Task: estimate the rVV10 result for Sn5PbSe8 in C2/m.
Answer: volume of the conventional unit cell 787.5 Å³, number of atoms in the cell 28 and volume per atom 28.13 Å³

Q: What does PET-OMAD-S (machine-learned potential) give for Ga$_{2}$AsN in No. 8?
A: The volume of the conventional unit cell (Z = 6) is 387.5 Å³ and the volume per atom is 16.14 Å³.

Q: What does DFT (r2SCAN) give for Tl$_{2}$MgRh$_{3}$F$_{12}$ in No. 166?
A: The volume of the conventional unit cell (hexagonal axes) is 854.8 Å³ and the number of atoms in the cell is 54.

Q: What does DFT (PBEsol) give for PrMo$_{2}$Si$_{2}$C in No. 123?
A: The volume of the conventional unit cell is 94.98 Å³, the number of atoms in the cell is 6 and the volume per atom is 15.83 Å³.